r2SCAN meta-GGA predicts that the (10-10) surface of ScMgPd2Ga2 intermetallic (P-3m1, #164) (top layer ScMg, then PdGa and, on the other side, top layer PdGa, then PdGa) has a mean surface energy γ of 1.50 J/m2 and a mean direction-averaged surface stress (tensile positive) of 0.6 N/m. DFT (PBEsol) gives TeS (P1, #1) an average volume per atom of 26 Å³ per atom. r2SCAN meta-GGA gives LaMg2Zn3 intermetallic (P6/mmm, #191) an EFG tensor eigenvalue Vzz for La of -1.74 ×10²¹ V/m², a ηQ(La) of 0.00, an abs(CQ) for La of 8.66 MHz, a highest La NQR frequency of 1.86 MHz, an EFG tensor eigenvalue Vzz for Mg of -0.81 ×10²¹ V/m² and a ηQ(Mg) of 0.00. r2SCAN meta-GGA predicts that LaZr2Cu intermetallic (P4mm, #99) has an average Bader volume per La atom of 26.9 Å³, an average Bader volume per Zr atom of 22.8 Å³ and an average Bader volume per Cu atom of 21.2 Å³. HSE06+D3 predicts that CaZn2 intermetallic (Imma, #74) has an isotropic shear modulus of 29.7 GPa, an orientation-averaged Young's modulus of 74.7 GPa, a Poisson's ratio of a randomly oriented polycrystal of 0.258, a C11 of 126 GPa, a C12 of 11.3 GPa and a C13 of 31.6 GPa. r²SCAN+rVV10 gives silver cadmium aluminum telluride (AgCd2AlTe4) (I-42m, #121) (at 300 K) a phonon thermal conductivity of 2.1 W/(m·K), a lattice thermal conductivity without isotope scattering of 2.1 W/(m·K), a lattice contribution to the thermal conductivity with 100 nm grains of 1.1 W/(m·K), a lattice thermal diffusivity of 1.7 mm²/s, a volumetric heat capacity at constant volume of 1.23 MJ/(m³ K) and an anharmonic linewidth/frequency (heat-capacity-weighted, %) of 2.7. r2SCAN meta-GGA predicts that HfMnZn4 (F-43m) has an average volume per atom of 15 Å³ per atom. r²SCAN+SOC gives free carriers (electrons) in cubic NdAlO3 a maximum power factor per unit relaxation time (PF/τ) at room temperature of 5.4 ×10¹⁰ W/(m K² s), a maximum power factor per unit relaxation time (PF/τ) at 600 K of 15 ×10¹⁰ W/(m K² s) and a maximum power factor per unit relaxation time (PF/τ) at 900 K of 27 ×10¹⁰ W/(m K² s).